Simulation summary

DFT (r2SCAN) run on orthorhombic LaN₂OTa(010) surface (space group Pbcm, No. 57), slab thickness = 11.2 Å finished: surface energy = 1.4 J/m2
DFT (r2SCAN) run on hexagonal CMn₂Zn (space group P6₃/mmc, No. 194) finished: mean interband ε2 from 800 to 2500 nm = 38
a dielectric-dependent hybrid + SOC run on β-Ga₂O₃/β-Al₁.₅In₀.₅O₃ heterojunction, (2̄01) orientation, at the in-plane lattice constant of β-Al₁.₅In₀.₅O₃ (remark: this method failed a lab check: barrier for holes) finished: hole barrier from the first layer into the second = 0.071 eV
r2SCAN+rVV10 run on orthorhombic BaLi₂Te₂ (space group Pnma, No. 62) finished: net magnetic moment = 0.0 μB/atom
r2SCAN with HSE06 band edges run on tetragonal CaMg₃N₄Si (space group I4₁/a, No. 88), Li_{Ca} defect (remark: further charges may be stable) finished: transition level above valence band (0/-1) = 0.70 eV, transition level below conduction band (0/-1) = 3.01 eV
hybrid DFT (HSE06) run on Cs3Ba4(CO3)3F5 (space group P63mc) finished: theoretical band gap = 6.7 eV
DFT-PBEsol run on wolframite indium tantalate (space group P2/c, No. 13) finished: formation energy = -2.4 eV/atom
r2SCAN+rVV10 and r2SCAN run on orthorhombic Au₂O₇Se₂ (space group Pba2, No. 32) finished: elastic constant (C11) = 73.3 GPa, elastic constant (C12) = 47.2 GPa, elastic constant (C13) = 16.0 GPa, elastic constant (C22) = 133 GPa, elastic constant (C23) = 34.7 GPa, elastic constant (C33) = 48.0 GPa
OFR2 run on Ti3TaGa2C2 (space group P3m1) finished: density of states within about 0.2 eV of the Fermi level = 0.372 states/eV per atom
DFT (r2SCAN) run on monoclinic CoIrO₈Rh₂ (space group P2/m, No. 10), Mössbauer hyperfine parameters of 193Ir finished: isomer shift against Ir metal (Ir) = 0.00 mm/s
r2SCAN+rVV10 run on Immm Ti₃B₄(001) covered by P6₃/mmc Mg(101̄0) finished: work of separation = 1.81 J/m², shortest distance across = 2.70 Å, contact potential = -0.19 eV
r2SCAN + SOC run on monoclinic Ba₂Te₄Zr (space group P2₁/m, No. 11) finished: valence spin splitting = 0.00 meV, valence spin splitting coefficient α = 0.00 eV Å, conduction spin splitting = 0.00 meV, conduction spin splitting coefficient α = 0.00 eV Å
SCAN run on BaAsO3 (space group Fm-3m) finished: mean electron effective mass = 0.25 m_e
DFT (r2SCAN) run on orthorhombic AgAuZr (space group Imm2, No. 44) finished: bulk modulus = 136 GPa
r2SCAN+U run on cubic Ba₂FeO₆Sn (space group Fm3̄m, No. 225) finished: magnetisation = 0.35 T, spin polarisation at Fermi level = 99 %
r2SCAN+U run on triclinic Am₄Mn₃NiO₁₂ (space group P1̄, No. 2) finished: states at the Fermi level = 0.025 per eV per atom
DFT (r2SCAN) run on orthorhombic FrO₈ (space group Immm, No. 71) finished: other spins edge below the valence band top = 0.50 eV, other spins edge above the conduction band bottom = 0.15 eV
r2SCAN+U run on Fe2B2O5 (space group P-1), (10-1) surface, ending in O over Fe, B and O, from the bulk band edges finished: surface electron affinity = 2.0 eV
DFT (r2SCAN) run on orthorhombic CsNaS₃ (space group Cmc2₁, No. 36) finished: depth of the self-trapped electron's level = 1.79 eV, electron self-trapping energy = 0.56 eV, self-trapping energy of an electron on a metal or metalloid = 0.00 eV
DFT (r2SCAN) run on MoPd4 (space group R-3m), +1.5% biaxial strain in the (0001) plane finished: lowest optical phonon at the zone centre (negative if imaginary) = 55.65 cm⁻¹
DFT (r2SCAN) run on monoclinic ordered Ga₀.₅Al₀.₅PO₄ (space group C2, No. 5) finished: energy above hull = 8 meV/atom, cohesive energy = 5.57 eV/atom, density = 2.78 g/cm³
r2SCAN + SOC run on monoclinic CCs₃O₈V (space group Cm, No. 8), electron carriers (remark: The electrons are so heavy that they may hop rather than move in bands, which the calculation assumes) finished: highest power factor over relaxation time (300 K) = 3.4 ×10¹⁰ W/(m K² s), highest power factor over relaxation time (600 K) = 2.6 ×10¹⁰ W/(m K² s), highest power factor over relaxation time (900 K) = 2.0 ×10¹⁰ W/(m K² s)
hybrid DFT (HSE06) run on rhombohedral CeHo₃K₄O₈ (space group R3̄m, No. 166) (remark: 4f levels left out) finished: theoretical band gap = 2.5 eV
DFT (r2SCAN) run on Sb2O5 (space group Cmcm) finished: mean Bader charge (Sb) = 3.06 e, mean Bader charge (O) = -1.22 e
hybrid DFT (HSE06) run on rhombohedral Hf₂RhTa₃ (space group R3̄m, No. 166) finished: density of states within about 0.2 eV of the Fermi level = 0.263 states/eV per atom
DFT (r2SCAN) run on rhombohedral BiRh₈Y₃ (space group R3m, No. 160) finished: mean interband ε2 from 800 to 2500 nm = 67
DFT (r2SCAN) run on hexagonal Nb₂NiV₃ (space group P6₃/mmc, No. 194) finished: states at the Fermi level = 1.09 per eV per atom
r2SCAN+rVV10 run on orthorhombic AlGaSe₃ (space group Cmc2₁, No. 36) finished: elastic constant (C11) = 116 GPa, elastic constant (C12) = 17.9 GPa, elastic constant (C13) = 30.2 GPa, elastic constant (C22) = 39.9 GPa, elastic constant (C23) = 6.9 GPa, elastic constant (C33) = 150 GPa
r2SCAN+U run on TlCoAsO4 (space group P21) finished: formation energy = -1.4 eV/atom
DFT (r2SCAN) run on tetragonal BiCu₂Y₅ (space group I4/mcm, No. 140) finished: reflectance (450 nm) = 34 %, reflectance (550 nm) = 41 %, reflectance (633 nm) = 53 %, reflectance (650 nm) = 54 %
DFT (r2SCAN) run on tetragonal Cd₂CuInS₄ (space group I4̄2m, No. 121) finished: electronic permittivity by r2SCAN = 7.19
DFT (r2SCAN) run on tetragonal Al₈Cu₄Gd (space group I4/mmm, No. 139) (remark: metallic, and in good metals electrons carry most of the heat) finished: bulk over shear modulus = 1.53, longitudinal sound speed = 6.30 km/s, transverse sound speed = 3.72 km/s, mean sound speed = 4.12 km/s, Debye temperature = 497 K, minimum lattice thermal conductivity = 1.3 W/(m K)